DFT results

With DFT (r2SCAN), we obtain for Al1 Mn1 Ni1 Ti1 (#216) (at T = 600 K) a 50% quantile of the κL-weighted phonon frequency distribution of 157 cm^-1 and a 90% quantile of the κL-weighted phonon frequency distribution of 262 cm^-1.

Calculations on Li1 O7 Rb4 Sn2 V1 (#160) with hybrid DFT (HSE06) yield a calculated band gap of 3.14 eV.

Calculations on HfVF6 (Fm-3m) with r²SCAN+U yield an EFG Vzz (Hf) of -0.019 ×10²¹ V/m², a ηQ(Hf) of 0.00, an absolute value of eQV_zz/h at the hafnium nucleus of 1.52 MHz, a highest ν_NQR(Hf) of 0.327 MHz, an EFG Vzz (V) of 0.008 ×10²¹ V/m² and a ηQ(V) of 0.00.

Calculations on AlB2-type niobium diboride (#191) with DFT (r2SCAN) yield an average Bader charge of Nb of 1.41 e and an average Bader charge of B of -0.71 e.

With r²SCAN+rVV10, we obtain for Cl6 Cs1 Ho1 Mg1 (#149) an absolute value of eQV_zz/h at the magnesium nucleus of 0.642 MHz, a highest ν_NQR(Mg) of 0.193 MHz, an EFG Vzz (Cl) of -4.08 ×10²¹ V/m², a ηQ(Cl) of 0.46, an absolute value of eQV_zz/h at the chlorine nucleus of 8.06 MHz and a highest ν_NQR(Cl) of 4.17 MHz.

With DFT (r2SCAN), we obtain for the (111) surface of MgSnF4 (P-1) (ending in SnF over F) a tensile surface stress τ averaged over in-plane directions of 0.5 N/m.

With r²SCAN+rVV10, we obtain for ZrO2(−111) (baddeleyite structure) covered by Co(0001) a film–substrate separation of 1.45 Å.

With DFT (r2SCAN), we obtain for Ge1 In1 O10 Ti1 Tl3 (#11) (remark: no self-trapped carrier was found) a self-trapping energy EST for electrons of 0.00 eV.

With DFT (r2SCAN), we obtain for the (01-12) facet of F6 Ni1 Ti1 (#148) a surface energy of 0.44 J/m².

Calculations on Ga1 Ni3 Zn2 (#164) with G0W0@r²SCAN yield a G0W0 electron lifetime at 2 eV of 6.3 fs, a G₀W₀ IMFP for 2 eV electrons of 8.2 nm, a G₀W₀ IMFP for 5 eV electrons of 2.8 nm, a G0W0 quasiparticle lifetime of holes 2 eV below the Fermi level of 2.9 fs and a hole λ_inel (2 eV, G₀W₀) of 0.3 nm.

Calculations on Ga2 Ge1 O5 (#63) with DFT (r2SCAN) yield a cell volume per atom of 10.7 Å³/atom.

Calculations on Ni4 P2 Ti1 (#136) with DFT (r2SCAN) yield a reflectance (λ = 450 nm) of 46 %, a reflectance (λ = 550 nm) of 49 %, a reflectance (λ = 633 nm) of 50 % and a reflectance (λ = 650 nm) of 51 %.

With DFT (r2SCAN), we obtain for Sc3NiCu2 (Cmmm) a plasma energy of 4.78 eV, a √⟨v_F²⟩ of 4.82 ×10⁵ m/s, a ρλ of 11.0 ×10⁻¹⁶ Ω m², a minimum plasma frequency of 3.99 eV, a maximum plasma frequency of 5.61 eV and a best-axis ρλ of 8.27 ×10⁻¹⁶ Ω m².

Calculations on Co24 Ir7 Ni1 Sc16 (#12) with DFT (r2SCAN) yield a formation energy of -0.47 eV atom⁻¹.

Calculations on Hf1 Mn1 W1 (#74) with DFT (r2SCAN) yield an elastic stiffness C11 of 321 GPa, an elastic stiffness C12 of 108 GPa, an elastic stiffness C13 of 101 GPa, an elastic stiffness C22 of 376 GPa, an elastic stiffness C23 of 140 GPa and an elastic stiffness C33 of 272 GPa.

Calculations on HfB12 (hafnium dodecaboride) (#225) with DFT (r2SCAN) yield a density of electronic states g(E) within roughly 0.4 eV on either side of the Fermi level of 0.093 states/eV per atom.

With DFT (r2SCAN), we obtain for Cr1 H8 Mg3 (#19) an energy spacing of the two uppermost valence bands of 0.00 eV.

With r²SCAN+U, we obtain for SrBiMn2O6 (I4mm) an absolute value of eQV_zz/h at the bismuth nucleus of 285 MHz, a highest ν_NQR(Bi) of 47.5 MHz, an EFG Vzz (Mn) of 0.74 ×10²¹ V/m², a ηQ(Mn) of 0.56, an absolute value of eQV_zz/h at the manganese nucleus of 5.93 MHz and a highest ν_NQR(Mn) of 1.69 MHz.

With DFT (r2SCAN), we obtain for Ba2Pt6CuSi (R-3m) a lightness (L*) of 78, a CIELAB a* of 1, a b* value of 1 and a C* of 1.

With r²SCAN+rVV10, we obtain for melt-quenched amorphous Ge26Te18Se56 (at.%) (remark: a learned potential made the glass; this method failed its lab check; its conductivities tend to be low) a κ at room temperature in the Allen-Feldman model of 0.128 W/(m·K) and a thermal diffusivity (300 K) of 0.105 mm²/s.

Calculations on I4/m Nb5Te4(110) on P63/mmc MnAs(10-10) with r²SCAN+rVV10 yield an interface separation energy of 0.78 J/m², a minimum interfacial distance of 2.72 Å and a contact potential of -0.98 eV.

Calculations on MgHg2ZnTe4 (P-4m2) with r²SCAN+rVV10+SOC yield a cell volume per atom of 32.5 Å³/atom.

Calculations on F1 Ge4 O7 (#44) with DFT (r2SCAN) yield a formation energy of -1.70 eV atom⁻¹.

Calculations on ordered Sn0.1Ge0.3Si0.6 (#160) with GFN1-xTB (tight binding) yield a calculated band gap of 0.00 eV.